Calculated properties

Formula	Symmetry	Functional	Result
Cs2I3Br	No. 8	r²SCAN	volume of the conventional unit cell 663.9 Å³; number of formula units Z 2
Cu2NiO3	C2/c	r²SCAN	volume of the conventional unit cell 230.4 Å³; number of formula units Z 4
CoNi intermetallic	No. 12	r²SCAN	volume of the conventional unit cell (8 atoms) 84.89 Å³; volume per atom 10.61 Å³
InGa2BN4	No. 156	GGA-PBEsol	volume of the conventional unit cell (8 atoms) 87.64 Å³; volume per atom 10.95 Å³
K4ZnS3 (potassium zinc sulfide)	No. 8	r²SCAN	volume of the conventional unit cell (16 atoms) 489.8 Å³
Ga4AlSb5 (gallium aluminum antimonide)	No. 82	GGA-PBEsol	volume of the conventional unit cell 573.1 Å³; number of formula units Z 2
PbHgZnS3 (lead mercury zinc sulfide)	No. 5	PET-OMAD-S+D3(BJ) (machine-learned potential)	volume of the conventional unit cell 504.7 Å³; number of atoms in the cell 24
KNbS3 (potassium niobium sulfide)	No. 160	rSCAN	volume of the conventional unit cell (hexagonal axes, Z = 3) 356.9 Å³; volume per atom 23.79 Å³
CaPbSn2O6 (calcium lead tin oxide)	No. 121	PBE+D3	volume of the conventional unit cell 272.3 Å³; number of atoms in the cell 20
Ra2ZnBi2 intermetallic	No. 72	r2SCAN+rVV10	volume of the conventional unit cell (20 atoms) 796.8 Å³
NbVO4F2	No. 14	r2SCAN+rVV10	volume of the conventional unit cell (64 atoms) 810.9 Å³
Mo2TiS2Se4	No. 164	optPBE-vdW	volume of the conventional unit cell (9 atoms) 186.9 Å³
MnFeAl4 intermetallic	No. 123	SevenNet-l3i5 (machine-learned potential)	volume of the conventional unit cell (Z = 1) 77.84 Å³
SrMoSe3 (strontium molybdenum selenide)	No. 221	rMS-RPBEl	volume of the conventional unit cell (5 atoms) 126.9 Å³
lead fluorochloride	No. 62	HSE	volume of the conventional unit cell 259.0 Å³; number of atoms in the cell 12
Ge3N4	P31c	PET-MAD-S 1.6 (machine-learned potential)	volume of the conventional unit cell 346.1 Å³; number of formula units Z 4